NpLa3Rb3O8 (R-3m) was studied in r2SCAN shifted to the HSE06 gap, where its refractive index n (λ → ∞) equals 1.80, its high-frequency relative permittivity equals 3.23, its refractive index at 589 nm equals 1.83, its birefringence in the long-wavelength limit equals 0.110, its optical anisotropy Δn (589 nm) equals 0.119 and its Abbe no. equals 34. Within DFT-r2SCAN, ZnRh3La2Sb4 (P-4m2) is found to have an avg. Im ε_inter for λ from 800 to 2500 nm of 23. Within PET-MAD-S 1.6 (machine-learned potential), Cd6Se3TeS2 (P31m) is found to have a cell volume per atom of 28.6 A^3/atom. A H interstitial in monoclinic Dy2O3 was studied in r2SCAN with HSE06 band edges (remark: 4f levels left out), where its transition level (+1/−1) above E_v equals 3.35 eV and its transition level (+1/−1) below E_c equals 2.21 eV. NbYSrBaO6 (I-4) was studied in DFT-PBEsol (remark: doubtful), where its average electron effective mass equals 0.88 m0. Cu3MoS4 (P-43m) (at 600 K) was studied in DFT-r2SCAN, where its cubic anharmonicity of the forces at classical thermal amplitudes as a percentage of the harmonic term equals 30, its four-phonon scattering as a percentage of all scattering of heat-carrying phonons equals 21 and its coherences' conductivity κ_C as a percentage of total lattice thermal conductivity equals 9. Ca2OBrI (C2/m) was studied in SevenNet-l3i5 (machine-learned potential), where its wavenumber of the lowest-lying optical phonon at the Brillouin zone centre (negative if imaginary) equals 39.59 cm^-1. ZrMnPt6 (P4/mmm) was studied in DFT-r2SCAN, where its Zr-4d N(E_F) per eV per Zr atom equals 0.23, its Mn-3d N(E_F) per eV per Mn atom equals 0.21 and its Pt-5d N(E_F) per eV per Pt atom equals 0.74. NiCo2Si2 (Pmma) was studied in r2SCAN with spin–orbit coupling, where its orbital magnetic moment of nickel with spins along the b axis equals 0.003 Bohr magnetons and its orbital moment of Ni for a-axis magnetisation equals -0.002 Bohr magnetons. ZrPtPdIn (F-43m) was studied in DFT-r2SCAN, where its lattice constant a equals 6.592 Å. CsSrBiBr6 (P312) was studied in HISS, where its calculated bandgap equals 4.81 eV. Ti2S3O12 (P-1) was studied in r2SCAN+U (remark: without LO-TO splitting), where its maximum zone-center phonon frequency (no LO-TO splitting) equals 1268 cm^-1. Within r2SCAN+rVV10 on a learned potential's paths, Ag vacancy diffusion in AlMg2AgSe4 (I-42m) (ion charge: 1, path: the easiest) is found to have an activation energy for migration of 1.19 eV. Within DFT-r2SCAN, the (111) surface of L12 MnPd3 (Pm-3m) is found to have a surface energy per unit area of 1.50 J m-2. Within r2SCAN+U, MoTaMnO6 (P4_2nm) is found to have an average QTAIM charge of Mn of 1.63 e, an average QTAIM charge of Ta of 3.03 e, an average QTAIM charge of Mo of 2.67 e and an average QTAIM charge of O of -1.22 e. Ga2AlP2As (Imm2) (+1% biaxial strain in the (010) plane) was studied in DFT-PBEsol, where its static relative permittivity equals 12.8.